Ca2 Ce1 Mo1 O6 in P21/c, #14
functional: r²SCAN+U
conventional cell volume (Z = 2): 267.6 Å³

B6 Ca10 Ge16 O51 in Pba2, #32
functional: PBE+D3
conventional cell volume: 1909 Å³
number of formula units Z: 2
volume per atom: 11.50 Å³

Ga1 Lu3 O6 in P21/c, #14
functional: DFT-HSE06
conventional cell volume (Z = 2): 239.4 Å³
volume per atom: 11.97 Å³

Pt5Sn in P-1
functional: vdW-DF3-opt2
conventional cell volume (Z = 1): 96.16 Å³

Y4CuIn in P21/m
functional: DFT-PBEsol
conventional cell volume: 309.7 Å³
number of formula units Z: 2
volume per atom: 25.81 Å³

ordered GaTe0.5Se0.5 in R3m, #160
functional: DFT (LDA)
conventional cell volume (hexagonal axes, 12 atoms): 317.9 Å³

Fe2 La1 P2 in I4/mmm, #139
functional: SevenNet-0 (machine-learned potential)
conventional cell volume: 158.9 Å³
number of atoms in the cell: 10
volume per atom: 15.89 Å³

Al1 B2 Mn1 V1 in C2/m, #12
functional: DFT-PBEsol
conventional cell volume: 187.7 Å³
number of atoms in the cell: 20

Ga2AlN2P in Cm
functional: DFT-r2SCAN
conventional cell volume: 163.3 Å³
number of atoms in the cell: 12

BaSr2Sn3O9 in P-3m1
functional: PET-OMat-S (machine-learned potential)
conventional cell volume: 212.7 Å³
number of formula units Z: 1

F6 Mg1 Ti1 in C2/m, #12
functional: mBEEF
remark: doubtful
conventional cell volume: 226.4 Å³
number of formula units Z: 2

ordered Rb0.5Na0.5O in Pmmn, #59
functional: PBE+D3
conventional cell volume (24 atoms): 424.7 Å³

Al1 Pt5 in C2/m, #12
functional: EAM (force field)
conventional cell volume (Z = 2): 180.6 Å³
volume per atom: 15.05 Å³

YZr2Ni9 in R-3m
functional: HISS
conventional cell volume (hexagonal axes): 478.0 Å³
number of atoms in the cell: 36

Al2 Cu1 Ni1 Rh4 in P4/mmm, #123
functional: DFT-r2SCAN
conventional cell volume: 103.4 Å³
number of formula units Z: 1

Bi1 Pb1 Pd1 in I4mm, #107
functional: optB88-vdW
conventional cell volume: 160.6 Å³
number of atoms in the cell: 6

Bi1 Ni1 O6 Y2 in P-1, #2
functional: r²SCAN+U+rVV10
conventional cell volume: 254.2 Å³
number of formula units Z: 2

Ag1 Cd1 In1 S3 in Cc, #9
functional: r²SCAN+rVV10
conventional cell volume (Z = 4): 589.9 Å³
volume per atom: 24.58 Å³

Ag1 Ga1 Hg2 Te4 in I-42m, #121
functional: DFT-PBEsol
conventional cell volume: 513.6 Å³
number of formula units Z: 2

Mo in Im-3m
functional: PBE+D3
conventional cell volume: 30.68 Å³
number of atoms in the cell: 2

Al1 Cu1 Se2 in P42/m, #84
functional: PET-MAD-S 1.6 (machine-learned potential)
conventional cell volume: 208.3 Å³
number of atoms in the cell: 8
volume per atom: 26.04 Å³

VB3 in C2/m
functional: DFT-r2SCAN
conventional cell volume (16 atoms): 123.3 Å³

Sc4Ru5In in P4/mmm
functional: DFT-r2SCAN
conventional cell volume: 163.3 Å³
number of atoms in the cell: 10

Al1 Ni6 Ti5 in Immm, #71
functional: EAM (force field)
remark: doubtful: it relaxed to a cell whose proportions differ from the given one's by over 8%
conventional cell volume: 338.1 Å³
number of formula units Z: 2
volume per atom: 14.09 Å³

ZrTaGa in P4/nmm
functional: SevenNet-l3i5 (machine-learned potential)
conventional cell volume (Z = 2): 115.1 Å³

Sb1 Se2 Tl1 in R-3m, #166
functional: r²SCAN+rVV10
conventional cell volume (hexagonal axes, 12 atoms): 338.2 Å³

Cl4 I2 K2 S1 in I4/mmm, #139
functional: DFT (LDA)
conventional cell volume (18 atoms): 485.1 Å³

Cs2 Pt3 Se4 in Fmmm, #69
functional: DFT-PBEsol
conventional cell volume: 1034 Å³
number of atoms in the cell: 36

Pd2 Ti2 V1 Zr3 in C2, #5
functional: PET-OMat-S (machine-learned potential)
conventional cell volume: 288.9 Å³
number of formula units Z: 2
volume per atom: 18.05 Å³

pyrite-type MgTe2
functional: r²SCAN+rVV10
conventional cell volume (12 atoms): 349.4 Å³

C1 N2 Nb1 W2 in P3m1, #156
functional: DFT-PBE
conventional cell volume: 63.94 Å³
number of formula units Z: 1
volume per atom: 10.66 Å³

W3S2Te4 in P3m1
functional: r²SCAN+rVV10
conventional cell volume (9 atoms): 212.7 Å³
volume per atom: 23.64 Å³